First-principles data

Task: estimate the r²SCAN+U result for Ni2SiO4 (Fd-3m).
Answer: free path beyond which half of the heat is carried at 300 K by the Boltzmann equation in r2SCAN+U 123.1 nm and share of the heat-carrying phonons' scattering that is by four-phonon collisions at 300 K by the Boltzmann equation in r2SCAN+U 3.0 %

Task: estimate the r²SCAN+U result for SrCoF5 (P21/c).
Answer: free path beyond which half of the heat is carried at 300 K by the Boltzmann equation in r2SCAN+U 7.8 nm and share of the heat-carrying phonons' scattering that is by four-phonon collisions at 300 K by the Boltzmann equation in r2SCAN+U 14.8 %

Task: estimate the r²SCAN+U result for cubic Cu6CrO8 (#225).
Answer: free path beyond which half of the heat is carried at 300 K by the Boltzmann equation in r2SCAN+U 75.6 nm and share of the heat-carrying phonons' scattering that is by four-phonon collisions at 300 K by the Boltzmann equation in r2SCAN+U 3.8 %